Calculated properties

Si3GeS4Se4 in P1
functional: PET-OMat-S (machine-learned potential)
unit cell volume: 314.3 Å³
number of formula units Z: 1

AlGa2PAs2 in P3m1
functional: r2SCAN meta-GGA
cell volume V (Z = 1): 131.8 Å³

Ni4Br5Cl3 in P1
functional: rVV10
cell volume V: 276.1 Å³
number of formula units Z: 1

RuSe2 in P6_3/mmc
functional: r2SCAN+D3(BJ)
volume of the unit cell: 121.6 Å³
number of formula units Z: 2

TiSnPb2O6 in I4mm
functional: MACE-MPA-0 (machine-learned potential)
cell volume V: 270.4 Å³
number of formula units Z: 2

Ga2BNP2 in Cm
functional: optPBE-vdW
volume of the unit cell (12 atoms): 175.8 Å³

K2CdGeO4 in I-4
functional: r2SCAN+D3(BJ)
unit cell volume: 259.9 Å³
number of formula units Z: 2

CoPtAl in F-43m
functional: EAM (force field)
unit cell volume (12 atoms): 185.6 Å³

SbSiTe3 in R-3
functional: r2SCAN+D4
unit-cell volume (hexagonal axes, 30 atoms): 983.1 Å³
volume per atom: 32.77 Å³

Bi2ZnSiO6 in R3
functional: DFT (PBE)
unit cell volume (hexagonal axes): 364.5 Å³
number of atoms in the cell: 30
volume per atom: 12.15 Å³

GaNiSc3 in C2/m
functional: r2SCAN meta-GGA
volume of the conventional unit cell (Z = 4): 387.6 Å³

HfGeO4 in I41/a
functional: PBE0
unit-cell volume: 247.4 Å³
number of atoms in the cell: 24